Simulation summary

We ran r2SCAN+rVV10 on glassy Si0.63Al0.15Sr0.12Li0.1O1.655 (remark: a learned potential made the glass) and found that its vibrational entropy at 300 K is 1.89 k_B per atom and its zero-point energy is 95.5 meV/atom. We ran DFT-r2SCAN on ZnBa2O3 (C2/c, monoclinic) and found that its density at 300 K is 6.08 g/cm³, its static bulk modulus is 81 GPa, its bulk modulus at 0 K is 79 GPa, its bulk modulus at 300 K is 76 GPa, its heat capacity at constant pressure at 300 K is 135.0 J/(mol K) and its specific heat at 300 K is 0.348 J/(g K).